DFT results

We ran DFT-r2SCAN on C36 TaCo2 (P63/mmc) and found that its absolute local spin moment on Ta including SOC is 0.18 μ_B, its absolute local spin moment on Co including SOC is 1.60 μ_B and its net μ_spin (SOC) is 3.23 μB per formula unit. We ran DFT-r2SCAN on Ca₃Rh₈B₆ (Fmmm, #69) and found that its a-axis resistivity at room temperature is 23 micro-ohm cm, its ρ (I ∥ b) at room temperature is 24 micro-ohm cm and its c-axis resistivity at room temperature is 32 micro-ohm cm.